DFT results

zincochromite (ZnCr2O4) by HSE06 hybrid DFT → total magnetic moment 0.00 μB per formula unit
Zr4WCr (space group P4/mmm) by SCAN+rVV10 (remark: another spin order may be lower) → magnetic moment per formula unit 2.87 μB
NaMnAs (space group Pnma) by r2SCAN+rVV10 → net magnetic moment 0.00 μB per formula unit
Mg2RhAgSb2 (space group P-42m) by r2SCAN+rVV10 → net moment 0.00 μB/formula unit
UAsTe (space group I4/mmm) by HSE03 (remark: other calculations of this phase find no net moment) → magnetic moment 2.15 μB/formula unit
Rb2MnHgF6 (space group Fm-3m) by DFT (PBEsol) (remark: other calculations of this phase find no net moment) → total magnetic moment 4.84 μB/formula unit
Cs2MnCr3F12 (space group R-3m) by r2SCAN+U → magnetic moment 5.00 μB per formula unit
CoPtNi (space group P-6m2) by WC (remark: another spin order may be lower) → net moment per formula unit 2.96 μB
Ta5NbFe7 (space group R3m) by DFT (PBE) (remark: another spin order may be lower) → net magnetic moment 8.76 μB per formula unit
Bi2Te3-type In2Te3 (space group R-3m) by r2SCAN+rVV10 → magnetic moment per formula unit 0.00 μB
Rh2Pd7 (space group Fmmm) by DFT-LDA (remark: doubtful: the smearing may have much effect on the result) → magnetic moment 0.00 μB/formula unit
Ir4Co (space group I4/m) by r2SCAN meta-GGA (remark: other calculations of this phase find no net moment) → magnetic moment per formula unit 2.44 μB